| Crystal | Space group | Theory | Conventional cell volume [Å³] | Number of formula units Z |
|---|---|---|---|---|
| AlCsTe2 | C2/c, No. 15 | PBEsol | 631.7 | 4 |